r2SCAN predicts that CoSi on Si(111), with segregated Se has an interface energy of 1.50 J/m².

r2SCAN predicts that ErPdSi (Pmmn, No. 59) has a formation energy of -1.07 eV per atom.

r2SCAN predicts that Ag₁₀BaPd₂ (Fmmm, No. 69) has a permittivity at 633 nm (ε1) of -10 and a permittivity at 633 nm (ε2) of 9.5.

r2SCAN shifted to the HSE06 gap gives ClN₂Sr₂ (C2/c, No. 15) a refractive index at 589 nm (along b) of 2.02, a refractive index at 589 nm (at 5° from c) of 1.76 and a refractive index at 589 nm (nearly perpendicular to the bc plane) of 2.18.

r2SCAN gives BiMoO₆Sc (P3̄1c, No. 163) (remark: has imaginary modes) a most imaginary phonon frequency of -132 cm-1 and a highest phonon frequency of 756 cm-1.

r2SCAN+U gives F₄RbV (C2/c, No. 15) an energy above hull of 6 meV/atom and a density of 3.85 g/cm³.

r2SCAN gives ordered W₀.₅Mo₀.₅ (Cmme, No. 67) a density of 14.67 g/cm³, a mean distance to the nearest neighbour of 2.736 Å, a lattice constant a of 3.160 Å, a lattice constant b of 4.480 Å, a lattice constant c of 8.949 Å and a mean distance from the W site to its 14 nearest neighbours of 2.924 Å.

r2SCAN+rVV10 predicts that C₁₄H₂₈Cu₂O₂₀ (P1̄, No. 2) has an elastic constant (C11) of 54.1 GPa, an elastic constant (C12) of 27.1 GPa, an elastic constant (C13) of 20.0 GPa, an elastic constant (C22) of 53.1 GPa, an elastic constant (C23) of 29.9 GPa and an elastic constant (C33) of 66.8 GPa.

HSE06 predicts that the cobalt pyrovanadate(010) surface (C2/m, No. 12) (slab thickness = 12.7 Å) (remark: doubtful) has a surface ionization energy of 7.15 eV.

As measured, Zr5Si3 (P63/mcm) has a Debye temperature of 434 K (calorimetric, low-temperature specific heat). r2SCAN predicts that Zr5Si3 (I4/mcm) (remark: metallic, and in good metals electrons carry most of the heat) has a bulk over shear modulus of 2.18, a longitudinal sound speed of 6.01 km/s, a transverse sound speed of 3.21 km/s, a mean sound speed of 3.58 km/s, a Debye temperature of 400 K and a minimum lattice thermal conductivity of 0.97 W/(m K).

r2SCAN predicts that Ca₃InPd₃ (Cmcm, No. 63) has a bulk modulus of 60 GPa.

rVV10 predicts that C₄H₁₂P₁₀S₈ (P1̄, No. 2) (pressurized to 2 GPa) has a longest distance from P to its first shell of neighbours of 2.221 Å and a change in volume of -10.10 %.

r2SCAN predicts that Sr2Pd3AgGa4 (P-4m2) has a plasma frequency of 4.96 eV, a rms Fermi velocity of 6.26 ×10⁵ m/s, a resistivity times mean free path of 13.2 ×10⁻¹⁶ Ω m², a lowest plasma frequency of 3.98 eV, a highest plasma frequency of 5.38 eV and a resistivity times mean free path along best axis of 10.9 ×10⁻¹⁶ Ω m².

r2SCAN gives the (103) facet of Hg-1212 (Hg-1212) (terminated by O over O and Ba) a moment within spheres of topmost atoms (Cu) of 0.18 μB.

PBEsol predicts that Al₃As₂BP₂ (Cmm2, No. 35) has a formation energy of -0.28 eV per atom.

HSE06 predicts that the Al-B pair (AlMg–BMg) in magnesium oxide (remark: Al_Mg–B_Mg(-1) has rearranged away from the named sites; Al_Mg–B_Mg can rearrange into a lower defect; some electrons of B_Mg(-2) may be the host's own) has a binding energy (positive if they attract) (Al_Mg(+1) + B_Mg(-2) → Al_Mg–B_Mg(-1)) of 1.47 eV.